{"formula": "Al9As8N", "sg": "P1", "xc": "r2SCAN", "total magnetic moment [μB per formula unit]": 0.00}